First-principles data

formula & symmetry & functional & heat capacity per unit mass at constant volume and 298 K [J g⁻¹ K⁻¹] \\
\hline
Ba$_2$Ta$_2$O$_7$ & #63 & r2SCAN meta-GGA & 0.293 \\
strontium nitride fluoride & #227 & r2SCAN meta-GGA & 0.438 \\